Calculated properties

[optB86b-vdW] BaSe3 (space group P4/mbm): cell volume (Z = 2) = 213.3 Å³
[DFT-LDA] Sn2Si7C (space group R3m): cell volume (hexagonal axes, Z = 3) = 593.9 Å³
[r2SCAN+D3(BJ)] Al5As4Sb (space group Imm2): cell volume = 475.2 Å³, number of formula units Z = 2
[DFT (PBE)] KLaZr2O6 (space group P4/mmm): cell volume = 144.3 Å³, number of formula units Z = 1
[HSE06 hybrid DFT] K2TlNbO4 (space group I-42m): cell volume = 330.0 Å³, number of atoms in the cell = 16
[r2SCAN+rVV10] Ra3Mg2As4 (space group C2/m): cell volume = 561.2 Å³, number of formula units Z = 2, volume per atom = 31.18 Å³
[r2SCAN meta-GGA] BiPa2SbO8 (space group I-4m2): cell volume = 322.3 Å³, number of formula units Z = 2
[DFT (PBEsol)] NbZrTi2Si4 (space group Pmmm): cell volume = 122.8 Å³, number of atoms in the cell = 8, volume per atom = 15.35 Å³
[HSE06 hybrid DFT] MgRh2Ga (space group Fm-3m): cell volume = 221.4 Å³, number of atoms in the cell = 16, volume per atom = 13.84 Å³
[DFT (PBEsol)] Cs2AgInCl6 double perovskite: cell volume = 1120 Å³, number of formula units Z = 4
[AM05] KNaZrCl6 (space group I-4): cell volume = 533.0 Å³, number of atoms in the cell = 18, volume per atom = 29.61 Å³
[DFT (PBEsol)] AuAgSc2 (space group Fm-3m): cell volume (16 atoms) = 305.2 Å³
[r2SCAN+rVV10] AgTe2 (space group C2/m): cell volume (6 atoms) = 163.4 Å³
[PET-MAD-S 1.6 (machine-learned potential)] GaAlP2 (space group P3m1): cell volume = 81.72 Å³, number of atoms in the cell = 4
[r2SCAN+D3(BJ)+SOC] K2Li2TiTe4 (space group C222): cell volume (18 atoms) = 575.1 Å³
[r2SCAN+rVV10] Ba3SiO5 (space group I4/mcm): cell volume (36 atoms) = 591.5 Å³